{"compound": "orthorhombic H4CuO2Cl2", "space_group": "Pmna, no. 53", "method": "PBEsol0", "remark": "other calculations of this phase find no net moment", "total spin moment per formula unit [μB]": 1.00}
{"compound": "tetragonal BeMnSe2", "space_group": "I-42d, no. 122", "method": "HSE06", "total spin moment per formula unit [μB]": 0.00}
{"compound": "rhombohedral Cs6ZnAs2Te", "space_group": "R-3m, no. 166", "method": "r2SCAN+rVV10", "total spin moment per formula unit [μB]": 0.00}
{"compound": "TiCrH4", "space_group": "P4/mmm", "method": "r²SCAN", "total spin moment per formula unit [μB]": 2.65}
{"compound": "monoclinic HfV2SnS8", "space_group": "Pm, no. 6", "method": "rVV10", "remark": "another spin order may be lower", "total spin moment per formula unit [μB]": 1.97}
{"compound": "YMgTl", "space_group": "P-62m", "method": "r²SCAN", "total spin moment per formula unit [μB]": 0.00}
{"compound": "monoclinic Ca2Gd4Al7Si3O23N", "space_group": "C2, no. 5", "method": "r²SCAN", "remark": "the magnetic order is undecided", "total spin moment per formula unit [μB]": 0.00}
{"compound": "monoclinic Ba3CaMn4F16", "space_group": "Cm, no. 8", "method": "r²SCAN", "total spin moment per formula unit [μB]": 0.00}
{"compound": "monoclinic MoO2Cl2", "space_group": "Cc, no. 9", "method": "r2SCAN+D4", "total spin moment per formula unit [μB]": 0.00}
{"compound": "tetragonal BaRhPdInSn", "space_group": "P4/nmm, no. 129", "method": "r²SCAN", "total spin moment per formula unit [μB]": 0.00}
{"compound": "Hf5Si3", "space_group": "P63/mcm", "method": "PBE", "total spin moment per formula unit [μB]": 0.00}
{"compound": "Fe5Si3", "space_group": "Pbam", "method": "r²SCAN", "remark": "the magnetic order is undecided", "total spin moment per formula unit [μB]": 0.00}
{"compound": "orthorhombic Tl2MnO3", "space_group": "Imma, no. 74", "method": "r2SCAN+U", "total spin moment per formula unit [μB]": 0.00}
{"compound": "Mn2Ni", "space_group": "I4/mmm", "method": "PBE", "remark": "not the ground state", "total spin moment per formula unit [μB]": 2.44}
{"compound": "DyTl4", "space_group": "Cmmm", "method": "r²SCAN", "remark": "4f moments left out", "total spin moment per formula unit [μB]": 0.00}
{"compound": "hexagonal Y3CuSnS7", "space_group": "P6_3, no. 173", "method": "r2SCANh", "total spin moment per formula unit [μB]": 0.00}
{"compound": "LuPtAs", "space_group": "F-43m", "method": "r²SCAN", "total spin moment per formula unit [μB]": 0.00}
{"compound": "Ni3Si4", "space_group": "C2/m", "method": "r²SCAN", "total spin moment per formula unit [μB]": 0.00}
{"compound": "trigonal Ag5Re3O12", "space_group": "P321, no. 150", "method": "r²SCAN", "total spin moment per formula unit [μB]": 0.00}
{"compound": "CoCu", "space_group": "Pm-3m", "method": "MS-B86bl", "remark": "another spin order may be lower", "total spin moment per formula unit [μB]": 1.71}
{"compound": "hexagonal Cs2K2PdPt", "space_group": "P-6m2, no. 187", "method": "r²SCAN", "total spin moment per formula unit [μB]": 0.00}
{"compound": "tetragonal SiN2", "space_group": "I-4m2, no. 119", "method": "r²SCAN", "total spin moment per formula unit [μB]": 0.00}
{"compound": "TiFe3Tl2", "space_group": "P4/mmm", "method": "PBEsol", "remark": "another spin order may be lower", "total spin moment per formula unit [μB]": 5.86}
{"compound": "rhombohedral Na2Mn3TaO8", "space_group": "R-3m, no. 166", "method": "PBEsol", "remark": "not the ground state", "total spin moment per formula unit [μB]": 11.98}
{"compound": "orthorhombic Mn2Rh2S5", "space_group": "Pca2_1, no. 29", "method": "r2SCAN+U", "total spin moment per formula unit [μB]": 0.00}
{"compound": "cubic ErNiAs", "space_group": "F-43m, no. 216", "method": "N12", "remark": "another spin order may be lower", "total spin moment per formula unit [μB]": 2.80}
{"compound": "orthorhombic Rb2CuInCl6", "space_group": "Cmcm, no. 63", "method": "r2SCAN+rVV10", "total spin moment per formula unit [μB]": 0.00}
{"compound": "triclinic La5Re3CoO16", "space_group": "P-1, no. 2", "method": "r²SCAN", "total spin moment per formula unit [μB]": 5.0}
{"compound": "tetragonal Cs2Na4Te3", "space_group": "I4/mmm, no. 139", "method": "r²SCAN", "total spin moment per formula unit [μB]": 0.00}
{"compound": "monoclinic CuMnO2", "method": "WC", "remark": "not the ground state", "total spin moment per formula unit [μB]": 3.98}
{"compound": "orthorhombic Ta2Nb2Ni2Pt3", "space_group": "Cmmm, no. 65", "method": "r²SCAN", "total spin moment per formula unit [μB]": 0.00}
{"compound": "orthorhombic NiSb3O6", "space_group": "Pbam, no. 55", "method": "r2SCAN+U+rVV10", "total spin moment per formula unit [μB]": 0.00}